Computed values

[r²SCAN] co-substituted PtAl (Pd on 1/12 Pt sites, Ga on 3/12 Al sites): volume change on forming from the elements = -8.84 %, heat of formation = -0.998 eV/atom, energy above competing phases = 0.0026 eV/atom